Simulation summary

When YHf₃Fe₈ (R3m, No. 160) is calculated with r2SCAN, the Bader volume averaged over Y sites is 13.9 Å^3, the Bader volume averaged over Hf sites is 15.1 Å^3 and the Bader volume averaged over Fe sites is 15.1 Å^3.
We ran r2SCAN on Pd2AgSn (Fm-3m) and found that its Bader volume averaged over Pd sites is 17.1 Å^3, its Bader volume averaged over Ag sites is 15.7 Å^3 and its Bader volume averaged over Sn sites is 16.9 Å^3.
When Sr₂SiSe₂S₂ (P2₁/m, No. 11) is calculated with r2SCAN+rVV10, the Bader volume averaged over Sr sites is 19.1 Å^3, the Bader volume averaged over Si sites is 6.5 Å^3, the Bader volume averaged over Se sites is 37.4 Å^3 and the Bader volume averaged over S sites is 29.7 Å^3.
We ran r2SCAN on HfPdAu₂ (Pmmn, No. 59) and found that its Bader volume averaged over Hf sites is 12.6 Å^3, its Bader volume averaged over Pd sites is 17.1 Å^3 and its Bader volume averaged over Au sites is 19.6 Å^3.
We ran r2SCAN on Ba₃CrN₃ (Cmcm, No. 63) and found that its Bader volume averaged over Ba sites is 26.3 Å^3, its Bader volume averaged over Cr sites is 14.1 Å^3 and its Bader volume averaged over N sites is 18.0 Å^3.
We ran r2SCAN+rVV10 on Tl₂Pb₃UTe₆ (C2/m, No. 12) and found that its Bader volume averaged over Tl sites is 30.4 Å^3, its Bader volume averaged over Pb sites is 28.7 Å^3, its Bader volume averaged over U sites is 23.7 Å^3 and its Bader volume averaged over Te sites is 41.5 Å^3.
We ran r2SCAN on CaLaRhAu (Amm2, No. 38) and found that its Bader volume averaged over Ca sites is 14.2 Å^3, its Bader volume averaged over La sites is 23.2 Å^3, its Bader volume averaged over Rh sites is 28.7 Å^3 and its Bader volume averaged over Au sites is 31.8 Å^3.
When TlBi3O4Cl2 (Amm2) is calculated with r2SCAN+rVV10, the Bader volume averaged over Tl sites is 25.3 Å^3, the Bader volume averaged over Bi sites is 20.1 Å^3, the Bader volume averaged over O sites is 13.2 Å^3 and the Bader volume averaged over Cl sites is 28.4 Å^3.
We ran r2SCAN on tetragonal yttrium oxychloride and found that its Bader volume averaged over Y sites is 13.2 Å^3, its Bader volume averaged over O sites is 12.3 Å^3 and its Bader volume averaged over Cl sites is 25.3 Å^3.
When C6H14I4N2O2Zn (P-1) is calculated with r2SCAN+rVV10, the Bader volume averaged over N sites is 12.6 Å^3, the Bader volume averaged over H sites is 3.8 Å^3, the Bader volume averaged over Zn sites is 15.3 Å^3, the Bader volume averaged over C sites is 10.9 Å^3, the Bader volume averaged over O sites is 20.0 Å^3 and the Bader volume averaged over I sites is 50.8 Å^3.
We ran r2SCAN on Mg6Sb2PN (Fm-3m) and found that its Bader volume averaged over Mg sites is 6.3 Å^3, its Bader volume averaged over Sb sites is 49.8 Å^3, its Bader volume averaged over P sites is 34.2 Å^3 and its Bader volume averaged over N sites is 21.6 Å^3.
We ran r2SCAN on ScHfCoRh (F4̄3m, No. 216) and found that its Bader volume averaged over Sc sites is 10.1 Å^3, its Bader volume averaged over Hf sites is 14.1 Å^3, its Bader volume averaged over Co sites is 17.8 Å^3 and its Bader volume averaged over Rh sites is 23.7 Å^3.
We ran r2SCAN on Ca₂HfPt₇P₃ (I4̄m2, No. 119) and found that its Bader volume averaged over Ca sites is 12.4 Å^3, its Bader volume averaged over Hf sites is 11.5 Å^3, its Bader volume averaged over Pt sites is 20.1 Å^3 and its Bader volume averaged over P sites is 15.5 Å^3.
When Na2YNpTe4 (P2/m) is calculated with r2SCAN+rVV10, the Bader volume averaged over Na sites is 10.1 Å^3, the Bader volume averaged over Y sites is 16.6 Å^3, the Bader volume averaged over Np sites is 23.6 Å^3 and the Bader volume averaged over Te sites is 48.8 Å^3.
When C₁₃H₁₄AgF₃N₂O₅S (P1̄, No. 2) is calculated with r2SCAN+rVV10, the Bader volume averaged over Ag sites is 21.2 Å^3, the Bader volume averaged over C sites is 9.3 Å^3, the Bader volume averaged over O sites is 16.2 Å^3, the Bader volume averaged over N sites is 12.1 Å^3, the Bader volume averaged over H sites is 6.3 Å^3 and the Bader volume averaged over S sites is 4.8 Å^3.
When NbO₂Cl (niobium dioxide chloride) (Pnma, No. 62) is calculated with r2SCAN+rVV10, the Bader volume averaged over Nb sites is 9.4 Å^3, the Bader volume averaged over O sites is 13.0 Å^3 and the Bader volume averaged over Cl sites is 28.1 Å^3.